First-principles data

## C10H12O3 (P21)
r²SCAN+rVV10 shifted to the HSE06 gap results
refractive index at 589 nm (nearly perpendicular to the bc plane): 1.64
refractive index at 589 nm (along b): 1.75
refractive index at 589 nm (at 8° from c): 1.79

## CsCmS4 (P4/nbm)
r²SCAN+rVV10 shifted to the HSE06 gap results
refractive index at 589 nm (across c): 2.63
refractive index at 589 nm (along c): 2.27

## Ti2VO10P2 (P21/c)
r²SCAN+U shifted to the HSE06 gap results
refractive index at 589 nm (at 13° from a): 2.47
refractive index at 589 nm (along b): 2.37
refractive index at 589 nm (at 42° from c): 2.57

## phase III KNO3
r²SCAN shifted to the HSE06 gap results
refractive index at 589 nm (across c): 1.64
refractive index at 589 nm (along c): 1.37
measured: KNO3 (Pnma): refractive index 1.335 (at 589 nm, lower of two listed indices)

## calcium ytterbium indium sulfide (CaYbInS4) (Pnma)
r²SCAN+rVV10 shifted to the HSE06 gap results
refractive index at 589 nm (along a): 2.83
refractive index at 589 nm (along b): 3.11
refractive index at 589 nm (along c): 2.61

## yttrium silver uranium sulfide (Y2Ag2US6) (C2/m)
r²SCAN shifted to the HSE06 gap results
refractive index at 589 nm (at 28° from c): 2.31
refractive index at 589 nm (at 23° from a): 2.44
refractive index at 589 nm (along b): 2.45

## Pu2Ti2O7 (C2/m)
r²SCAN shifted to the HSE06 gap results
refractive index at 589 nm (at 39° from c): 2.06
refractive index at 589 nm (at 53° from c): 2.09
refractive index at 589 nm (at 33° from b): 2.11

## NbCuO3Cl (P-1)
r²SCAN shifted to the HSE06 gap results
refractive index at 589 nm (at 37° from c): 2.05
refractive index at 589 nm (at 40° from a): 2.18
refractive index at 589 nm (along b): 2.27

## strontium hafnium sulfide (SrHfS3) (C2/m)
r²SCAN shifted to the HSE06 gap results
refractive index at 589 nm (at 36° from a): 2.48
refractive index at 589 nm (at 40° from c): 2.73
refractive index at 589 nm (along b): 2.83

## CuGa2GeO6 (P1)
r²SCAN shifted to the HSE06 gap results
refractive index at 589 nm (at 62° from a): 1.89
refractive index at 589 nm (at 8° from c): 1.96
refractive index at 589 nm (at 29° from a): 1.99

## calcium aluminum sulfide (CaAl2S4) (Fddd)
r²SCAN shifted to the HSE06 gap results
refractive index at 589 nm (along a): 2.24
refractive index at 589 nm (along b): 2.20
refractive index at 589 nm (along c): 2.16

## rubidium bismuth chloride (RbBiCl4) (C2/c)
r²SCAN+rVV10 shifted to the HSE06 gap results
refractive index at 589 nm (at 29° from c): 1.85
refractive index at 589 nm (at 41° from a): 1.91
refractive index at 589 nm (along b): 1.92